DFT results

## Ga4Au2Sr3 [C2/m]
r2SCAN results
elastic constant (C46): -2.9 GPa

## Hg2OI [C2/c]
r²SCAN+rVV10 and r²SCAN results
strongest infrared line: 482 cm-1
strongest infrared line's intensity: 825 km/mol
total infrared intensity: 1583 km/mol
highest polar longitudinal frequency: 531 cm-1

## ferroelectric TaLiO3 [R3c], Ti_Ta
r²SCAN with HSE06 band edges results
emission width at 300 K (electron capture at charge 0): 0.71 eV

## Ir(111)/Mo2N(100) interface
r²SCAN+rVV10 results
remark: this method failed its lab check
work of separation: 4.35 J/m²
work of adhesion (at most twice the metal's surface energy): 4.35 J/m²
contact angle: 60 degrees

## Al2SSe2 [Cc]
PBEsol results
density: 3.429 g/cm³
mean distance to the nearest neighbour: 2.286 Å
lattice constant a: 11.51 Å
lattice constant b: 6.581 Å
lattice constant c: 7.297 Å
β of the conventional cell: 121.2 °

## Ga3Pd4CaSr2 [P-4m2]
r2SCAN results
width of hyperbolic range: 0.00 eV
mean interband ε2 from 800 to 2500 nm: 34

## V2PaLaO8 [I-4]
HSE06 results
calculated band gap: 1.53 eV

## AlGdO3 [R-3c]
r2SCAN results
remark: without LO-TO splitting
top optical phonon: 775 cm-1

## Rb2Cr2GeSe6 [C2/m]
r²SCAN+rVV10 results
energy of formation: -0.90 eV/atom

## rhombohedral double perovskite OsCrSr2O6, (0001)-oriented surface
r²SCAN+U results
surface energy: 1.68 J/m2

## LaMgBi3 [Pbcm]
r²SCAN+rVV10 results
quadrupole coupling size (Mg): 2.37 MHz
highest NQR line (Mg): 0.711 MHz

## Ni4RuPt3 [C2/m]
r2SCAN results
elastic constant (C44): 102 GPa
elastic constant (C55): 80.9 GPa
elastic constant (C66): 127 GPa
elastic constant (C15): -49.2 GPa
elastic constant (C25): -1.3 GPa
elastic constant (C35): 22.2 GPa